Task: estimate the HSE06 + spin-orbit coupling result for LiP (P2_1/c).
Answer: carrier concentration n = p in the undoped material at 900 K 1.1e+16 cm^-3

Q: What does r²SCAN + spin-orbit coupling give for Sr5P3F (P63/mcm)?
A: The carrier concentration n = p in the undoped material at 900 K is 4.3e+16 cm^-3.

Task: estimate the r²SCAN + spin-orbit coupling result for ordered Mg0.5Hg0.5SnP2 (I-4) (remark: The undoped crystal's own electrons and holes change the coefficient by 10 μV/K or more up to 10¹⁸ per cm³ at 900 K, and the second set's often at heavier doping and lower temperature too. Those values hang on the gap, and on giving electrons and holes the same relaxation time. r2SCAN usually makes a gap too narrow. HSE06 gives these bands a gap of 1.33 eV).
Answer: carrier concentration n = p in the undoped material at 600 K 1.2e+15 cm^-3 and carrier concentration n = p in the undoped material at 900 K 6.3e+16 cm^-3

Task: estimate the HSE06 + spin-orbit coupling result for NiN2Se2 (C2/m).
Answer: carrier concentration n = p in the undoped material at 300 K 2.2e+17 cm^-3, carrier concentration n = p in the undoped material at 600 K 1e+19 cm^-3 and carrier concentration n = p in the undoped material at 900 K 4.3e+19 cm^-3

Q: What does r²SCAN + spin-orbit coupling give for wurtzite GaSb (remark: The undoped crystal's own electrons and holes change the coefficient by 10 μV/K or more up to 10¹⁹ per cm³ at 600 K and up to 10¹⁹ at 900 K, and the second set's often at heavier doping and lower temperature too. Those values, of which some even have their sign reversed, hang on the gap, and on giving electrons and holes the same relaxation time. r2SCAN usually makes a gap too narrow. HSE06 gives these bands a gap of 0.50 eV)?
A: The carrier concentration n = p in the undoped material at 300 K is 3.3e+16 cm^-3, the carrier concentration n = p in the undoped material at 600 K is 9.9e+17 cm^-3 and the carrier concentration n = p in the undoped material at 900 K is 4.9e+18 cm^-3.

Q: What does HSE06 + spin-orbit coupling give for ScInSe2 (R-3m)?
A: The carrier concentration n = p in the undoped material at 600 K is 4.9e+17 cm^-3 and the carrier concentration n = p in the undoped material at 900 K is 4.1e+18 cm^-3.

Task: estimate the HSE06 + spin-orbit coupling result for NaAuSe2 (P2_1/c).
Answer: carrier concentration n = p in the undoped material at 900 K 2.7e+16 cm^-3

Q: What does r²SCAN + spin-orbit coupling give for cubic GeSe (remark: The undoped crystal's own electrons and holes change the coefficient by 10 μV/K or more up to 10¹⁸ per cm³ at 300 K, up to 10¹⁹ at 600 K and up to 10¹⁹ at 900 K, and the second set's often at heavier doping and lower temperature too. Those values hang on the gap, and on giving electrons and holes the same relaxation time. r2SCAN usually makes a gap too narrow. HSE06 gives these bands a gap of 0.14 eV)?
A: The carrier concentration n = p in the undoped material at 300 K is 1e+18 cm^-3, the carrier concentration n = p in the undoped material at 600 K is 5.7e+18 cm^-3 and the carrier concentration n = p in the undoped material at 900 K is 1.7e+19 cm^-3.

Q: What does r²SCAN + spin-orbit coupling give for MgIn2Se4 (R-3m) (remark: The undoped crystal's own electrons and holes change the coefficient by 10 μV/K or more up to 10¹⁹ per cm³ at 900 K, and the second set's often at heavier doping and lower temperature too. Those values, of which some even have their sign reversed, hang on the gap, and on giving electrons and holes the same relaxation time. r2SCAN usually makes a gap too narrow. HSE06 gives these bands a gap of 1.17 eV)?
A: The carrier concentration n = p in the undoped material at 600 K is 1.8e+16 cm^-3 and the carrier concentration n = p in the undoped material at 900 K is 4.2e+17 cm^-3.

Q: What does HSE06 + spin-orbit coupling give for SrP3 (C2/m)?
A: The carrier concentration n = p in the undoped material at 300 K is 9.4e+15 cm^-3, the carrier concentration n = p in the undoped material at 600 K is 6.5e+17 cm^-3 and the carrier concentration n = p in the undoped material at 900 K is 3.8e+18 cm^-3.

Q: What does r²SCAN + spin-orbit coupling give for Ba2CaGa2As4 (C2/m) (remark: The undoped crystal's own electrons and holes change the coefficient by 10 μV/K or more up to 10¹⁸ per cm³ at 300 K, up to 10²⁰ at 600 K and up to 10²⁰ at 900 K, and the second set's often at heavier doping and lower temperature too. Those values, of which some even have their sign reversed, hang on the gap, and on giving electrons and holes the same relaxation time. r2SCAN usually makes a gap too narrow. HSE06 gives these bands a gap of 0.52 eV)?
A: The carrier concentration n = p in the undoped material at 300 K is 3.7e+17 cm^-3, the carrier concentration n = p in the undoped material at 600 K is 9.9e+18 cm^-3 and the carrier concentration n = p in the undoped material at 900 K is 4e+19 cm^-3.

Task: estimate the HSE06 + spin-orbit coupling result for ε-InSe (P-6m2).
Answer: carrier concentration n = p in the undoped material at 600 K 2e+14 cm^-3 and carrier concentration n = p in the undoped material at 900 K 1.5e+16 cm^-3

Task: estimate the r²SCAN + spin-orbit coupling result for Ca2Sb2S5 (P21/c).
Answer: carrier concentration n = p in the undoped material at 900 K 3.5e+15 cm^-3

Task: estimate the HSE06 + spin-orbit coupling result for GaAlTe3 (Cc).
Answer: carrier concentration n = p in the undoped material at 600 K 2e+14 cm^-3 and carrier concentration n = p in the undoped material at 900 K 2.4e+16 cm^-3

Task: estimate the HSE06 + spin-orbit coupling result for CaSnSeS (Pmm2).
Answer: carrier concentration n = p in the undoped material at 300 K 1.2e+17 cm^-3, carrier concentration n = p in the undoped material at 600 K 1.4e+18 cm^-3 and carrier concentration n = p in the undoped material at 900 K 4.5e+18 cm^-3

Task: estimate the HSE06 + spin-orbit coupling result for AuGeSiP3 (Cm).
Answer: carrier concentration n = p in the undoped material at 300 K 9.7e+18 cm^-3, carrier concentration n = p in the undoped material at 600 K 3.9e+19 cm^-3 and carrier concentration n = p in the undoped material at 900 K 8.5e+19 cm^-3

Q: What does r²SCAN + spin-orbit coupling give for Pb2O3 (P2_1/c) (remark: The undoped crystal's own electrons and holes change the coefficient by 10 μV/K or more up to 10¹⁸ per cm³ at 900 K, and the second set's often at heavier doping and lower temperature too. Those values hang on the gap, and on giving electrons and holes the same relaxation time. r2SCAN usually makes a gap too narrow. HSE06 gives these bands a gap of 1.97 eV)?
A: The carrier concentration n = p in the undoped material at 900 K is 1e+17 cm^-3.

Q: What does HSE06 + spin-orbit coupling give for LuB2C2 (P4/mbm)?
A: The carrier concentration n = p in the undoped material at 300 K is 3.8e+21 cm^-3, the carrier concentration n = p in the undoped material at 600 K is 3.8e+21 cm^-3 and the carrier concentration n = p in the undoped material at 900 K is 3.9e+21 cm^-3.

Task: estimate the r²SCAN + spin-orbit coupling result for Bi6MoO12 (R-3).
Answer: carrier concentration n = p in the undoped material at 900 K 3.3e+15 cm^-3